Calculated properties

[PET-MAD-S 1.6+D3(BJ) (machine-learned potential)] monoclinic Ge4Si [Cm, No. 8], Sn-for-Si substitution (site 2 of 2), substituted fraction x = 1/6: substitution energy = 0.3 eV
[DFT (r2SCAN)] rhombohedral GaO4ScZn [R3m, No. 160]: second-order elastic constant C11 = 286 GPa, second-order elastic constant C12 = 147 GPa, second-order elastic constant C13 = 130 GPa, second-order elastic constant C33 = 283 GPa, second-order elastic constant C44 = 65.1 GPa, second-order elastic constant C14 = -7.8 GPa
[DFT (r2SCAN)] monoclinic barium bromate (Ba(BrO3)2) [C2/c, No. 15]: band gap E_g neglecting spin-orbit coupling (r2SCAN) = 4.88 eV
[DFT (r2SCAN)] alumotantite (aluminum tantalate), absolute temperature 600 K: κ_L along a = 6.5 W m-1 K-1, b-axis lattice thermal conductivity = 3.5 W m-1 K-1, κ_L along c = 6.1 W m-1 K-1